| Crystal | Symmetry | Functional | Remark | Result |
|---|---|---|---|---|
| amorphous silicon yttrium oxide (Y/(Si+Y) = 0.4) | - | r2SCAN+rVV10 | a learned potential made the glass | phonon contribution to the entropy at room temperature 2.02 k_B per atom; zero-point energy 88.1 meV atom⁻¹ |
| Co1 Pr1 Sb3 | Pbcm, no. 57 | DFT-r2SCAN | - | E_hull 64 meV atom⁻¹; DOS(E_F) 0.43 per eV per atom; band value of the electronic specific heat coefficient 5.05 mJ/(mol K²); ρ 7.79 g cm⁻³; M_tot (excl. 4f) 0.00 μB per formula unit |